Computed values

Q: What does SevenNet-l3i5 (machine-learned potential) give for Cu3ZnF8 (space group Cmmm)?
A: The unit-cell volume (24 atoms) is 282.2 Å³.

Q: What does r2SCAN+rVV10 give for Pa2GeO6 (space group P-1)?
A: The unit cell volume is 504.7 Å³ and the number of formula units Z is 4.

Task: estimate the PET-MAD-S 1.6 (machine-learned potential) result for Al6As5Sb (space group P3m1).
Answer: conventional cell volume 287.8 Å³ and number of atoms in the cell 12

Q: What does r2SCAN+rVV10 give for NaBiTe2 (space group I41/amd)?
A: The cell volume is 508.2 Å³ and the number of atoms in the cell is 16.

Q: What does LDA give for Sr2PI (space group R-3m)?
A: The unit cell volume (hexagonal axes, 12 atoms) is 385.6 Å³ and the volume per atom is 32.13 Å³.

Task: estimate the GGA-PBEsol result for Mn2Co3Sn (space group Cmmm).
Answer: unit cell volume (Z = 2) 148.0 Å³

Task: estimate the GGA-PBEsol result for NiGe2 (space group C2/m).
Answer: conventional cell volume (Z = 4) 177.6 Å³

Q: What does GGA-PBEsol give for NbN (space group R-3m)?
A: The unit cell volume (hexagonal axes, 18 atoms) is 188.6 Å³.